First-principles data

Compound; Space group; Method; Conventional cell volume [Å³]; Number of atoms in the cell
TaBaTlSe₄; P2₁/m, No. 11; r²SCAN+rVV10; 452.8; 14